Computed values

| formula | space group | method | remark | result |
|---|---|---|---|---|
| a-Si₀.₅Hf₀.₂₇Al₀.₂₃O₀.₇₅₄N₀.₇₅₄ | - | r²SCAN+rVV10 | a learned potential made the glass | phonon entropy Sph (T = 300 K) 1.73 k_B per atom; zero-point energy 93.9 meV per atom |
| tetragonal LaEuH₅ | #109 | DFT (r2SCAN) | - | E_above_hull 0.0 meV per atom; cohesive energy 3.23 eV per atom; density of states at the Fermi level 0.38 per eV per atom; unrenormalized Sommerfeld coefficient γ0 6.30 mJ/(mol K²); ρ 5.65 g/cm3 |
| La3Sn7 | Cmmm | DFT (r2SCAN) | - | constant-volume heat capacity (Cv, 50 K) 144 J/(mol K); constant-volume heat capacity (Cv, 100 K) 213 J/(mol K); constant-volume heat capacity (Cv, 200 K) 239 J/(mol K); constant-volume heat capacity (Cv, 298 K) 245 J/(mol K); constant-volume heat capacity (Cv, 600 K) 248 J/(mol K); constant-volume heat capacity (Cv, 1000 K) 249 J/(mol K) |
| hexagonal FeNi₃Si₂ | #187 | PBEsol+DMFT | - | Sommerfeld coefficient γ 16.158 mJ/(mol K²) |
| tetragonal Ce₂TaIr₄Si₃ | #115 | DFT (r2SCAN) | - | E_above_hull 0.0 meV per atom; cohesive energy 6.87 eV per atom; density of states at the Fermi level 0.85 per eV per atom; unrenormalized Sommerfeld coefficient γ0 20.1 mJ/(mol K²); ρ 12.31 g/cm3; formation energy per atom including spin-orbit coupling -1.035 eV per atom |
| monoclinic CoNi₂Cu₅ | #12 | PBEsol+DMFT | - | Sommerfeld coefficient γ 65.840 mJ/(mol K²) |
| orthorhombic Pd₃Au | #59 | DFT (r2SCAN) | - | E_above_hull 27 meV per atom; cohesive energy 3.96 eV per atom; density of states at the Fermi level 1.13 per eV per atom; unrenormalized Sommerfeld coefficient γ0 10.60 mJ/(mol K²); ρ 13.7 g/cm3; formation energy per atom including spin-orbit coupling -0.037 eV per atom |
| TlPb2 | P-3m1 | r²SCAN, harmonic, at constant volume | - | harmonic vibrational heat capacity at 298 K calculated with r2SCAN 74.4 J/(mol K) |
| tetragonal Y₂FeAl₄Ge₂ | #139 | r²SCAN+DMFT at 600 K with a fixed double counting | - | magnetic-ion contribution to the states at the poorer edge of the DMFT gap (0 if there is no gap or a wide band sets it) 0.00 %; electronic heat capacity coefficient by DMFT 10.71 mJ/(mol K²) |
| cubic CoNi₇ | #225 | PBEsol+DMFT | - | Sommerfeld coefficient γ 175.04 mJ/(mol K²) |
| orthorhombic CePtSn | #62 | DFT (r2SCAN) | - | E_above_hull 0.0 meV per atom; cohesive energy 5.42 eV per atom; density of states at the Fermi level 0.78 per eV per atom; unrenormalized Sommerfeld coefficient γ0 5.55 mJ/(mol K²); ρ 10.75 g/cm3; formation energy per atom including spin-orbit coupling -1.104 eV per atom |
| tetragonal Ni₃CuAl₂ | #123 | PBEsol+DMFT | - | Sommerfeld coefficient γ 8.268 mJ/(mol K²) |